Calculated properties

NbV5Sb2 (P-4m2) / DFT (r2SCAN) / magnetic moment: 0.00 μB per formula unit
MnPtCoNi5 (P4/mmm) / r²SCAN+rVV10 (remark: another spin order may be lower) / magnetic moment: 9.72 μB per formula unit
Co3RhSi2 (P4/nmm, No. 129) / DFT (r2SCAN) (remark: the magnetic order is undecided) / magnetic moment: 3.0 μB per formula unit
CsK2Au3As2 (R-3m, No. 166) / DFT (r2SCAN) / magnetic moment: 0.00 μB per formula unit
Eu2Au4ZnGaIn2 (C222, No. 21) / PBEsol+SOC (remark: another spin order may be lower) / magnetic moment: 13.65 μB per formula unit
TiFeAs (Pnma) / DFT (r2SCAN) / magnetic moment: 0.00 μB per formula unit
ThHf2S6 (P-31m, No. 162) / r²SCAN+D4 / magnetic moment: 0.00 μB per formula unit
YGa (Cmcm, No. 63) / r²SCAN+D3 / magnetic moment: 0.3 μB per formula unit
B-diniobium pentoxide (C2/c, No. 15) / hybrid DFT (HSE06) / magnetic moment: 0.00 μB per formula unit
Cd14GeTe16 (I-42m, No. 121) / r²SCAN+rVV10 / magnetic moment: 0.00 μB per formula unit
YScSb (P4/nmm, No. 129) / DFT (r2SCAN) (remark: the magnetic order is undecided) / magnetic moment: 0.35 μB per formula unit
dialuminum triselenide (R3m, No. 160) / r²SCAN+rVV10 / magnetic moment: 0.00 μB per formula unit
Cs3AlO3 (C2/m, No. 12) / DFT (r2SCAN) / magnetic moment: 0.00 μB per formula unit
Pb7SCl12 (R-3, No. 148) / r²SCAN+rVV10 / magnetic moment: 0.00 μB per formula unit
Hf2VTiO8 (C222, No. 21) / DFT (r2SCAN) (remark: another spin order may be lower) / magnetic moment: 1.00 μB per formula unit
Ti3Nb2Co2 (C2/m, No. 12) / DFT (r2SCAN) / magnetic moment: 0.44 μB per formula unit
ThIr2Al2 (P4/nmm, No. 129) / DFT (r2SCAN) / magnetic moment: 0.00 μB per formula unit
YHf2WRe5 (C2221, No. 20) / DFT (r2SCAN) / magnetic moment: 0.00 μB per formula unit
NaZn4Sb3 (R-3m) / DFT (r2SCAN) / magnetic moment: 0.00 μB per formula unit
AuBrF (Ibam, No. 72) / DFT (r2SCAN) / magnetic moment: 0.00 μB per formula unit
MgBe2N2 (P-3m1, No. 164) / r²SCAN+rVV10 / magnetic moment: 0.00 μB per formula unit
Zn3FeS4 (I-42m, No. 121) / BLYP (remark: another spin order may be lower) / magnetic moment: 4.00 μB per formula unit
AsI7 (P-421m, No. 113) / r²SCAN+rVV10 / magnetic moment: 0.00 μB per formula unit
ZnAl10O16 (R3m) / DFT (r2SCAN) / magnetic moment: 0.00 μB per formula unit